Computed values

| Compound | Symmetry | Method | Result |
|---|---|---|---|
| InGa2Al3As6 | P3m1 | PBEsol | volume of the unit cell (12 atoms) 283.3 Å³ |
| MnPtNi6 | P4/mmm | PBE | volume of the unit cell (8 atoms) 94.54 Å³; volume per atom 11.82 Å³ |
| NaTiTa2N4 | R-3m | r2SCAN | volume of the unit cell (hexagonal axes) 263.0 Å³; number of atoms in the cell 24; volume per atom 10.96 Å³ |
| zinc-blende InAs | - | PBE | volume of the unit cell 237.2 Å³; number of atoms in the cell 8 |
| FePd2Cu2 | C2/m | r2SCAN | volume of the unit cell (Z = 2) 131.4 Å³ |
| CuO | I41/acd | r2SCAN+U | volume of the unit cell 311.0 Å³; number of atoms in the cell 32 |
| MgO | P42/mnm | PBEsol | volume of the unit cell 99.26 Å³; number of atoms in the cell 8 |
| Co5Ru3P4 | Pm | r2SCAN+rVV10 | volume of the unit cell 135.5 Å³; number of atoms in the cell 12; volume per atom 11.29 Å³ |
| TaIr2In | P4/mmm | PBEsol | volume of the unit cell (Z = 1) 65.45 Å³ |
| RhNiTi2 | P4/mmm | PBEsol | volume of the unit cell (4 atoms) 54.95 Å³; volume per atom 13.74 Å³ |
| GaNbO2Se2 | Cmmm | CHGNet 0.3.0 (machine-learned potential) | volume of the unit cell 203.0 Å³; number of formula units Z 2 |
| Hf2ZrTiN4 | P4mm | HSE06 | volume of the unit cell 89.45 Å³; number of formula units Z 1 |
| NaAg2MoF6 | Fm-3m | r2SCAN+U | volume of the unit cell (Z = 4) 574.8 Å³ |
| RbNaHg4 | P6/mmm | r2SCAN | volume of the unit cell (6 atoms) 183.7 Å³ |
| Sr4Ir4CdInSi2 | I4mm | PBEsol | volume of the unit cell 568.3 Å³; number of formula units Z 2 |
| CaAgSn | P-6m2 | r2SCAN | volume of the unit cell 73.71 Å³; number of atoms in the cell 3; volume per atom 24.57 Å³ |